First-principles data

Crystal  Symmetry  Case  Functional  Remark  Cell volume per atom [Å3/atom]
CdAgPt2In2  P-4m2  -  r2SCAN+SOC  -  21
monoclinic Sn₄F₄I₃Br  Cm  -  rVV10  -  26
hexagonal LaFCl₂  P6₃/mmc  -  vdW-DF-C09  doubtful: it relaxed to a cell whose proportions differ from the given one's by over 8%  22
triclinic C₁₂H₁₂O₄  P1̄  -  r2SCAN+rVV10  -  9
C3F6  P-1  at 4 GPa  DFT-LDA  -  10
CuZnAs  P63mc  -1.5% biaxial strain in the (11-20) plane  GGA-PBEsol  -  17
ScRuNiIn  F-43m  -  GGA-PBEsol  -  15
tetragonal MgMnNi₂C  P4/mmm  -  r2SCAN meta-GGA  -  11
Ag2Au4Ga3Al3O12  C2/m  no spin  HSE06 hybrid DFT  -  12
rhombohedral CuSnBiTe  R3m  -  MS-PBEl  -  31
monoclinic TlCaMnCl₅  C2/c  -  r2SCAN+U+rVV10  -  29
hexagonal Ti₆Ga₂C  P6̄2m  -  r2SCAN+SOC  -  15
C7H9CoNO7  P-1  -  r2SCAN+U+rVV10  -  9
rhombohedral MgPtO₃  R3c  -  r2SCAN+D3(BJ)  -  10
tetragonal Mo₂RuNi  P4/mmm  -  r2SCAN+rVV10  -  14
monoclinic Sn₂Pb₂STe₂Se  Pm  -  rVV10  -  32